Simulation summary

r2SCAN gives LaCu2Ga5 (Immm) a unit cell volume (16 atoms) of 280.0 Å³.
PBEsol predicts that NaBO2 (Cmc21, orthorhombic) has a unit cell volume (Z = 4) of 210.6 Å³.
PBE predicts that CoIr3C (cobalt iridium carbide) (P4/mmm, tetragonal) has a unit cell volume (5 atoms) of 63.55 Å³.
PBEsol gives Nb3Hf3GeSi2 (P-62m) a unit cell volume (Z = 1) of 158.0 Å³ and a volume per atom of 17.56 Å³.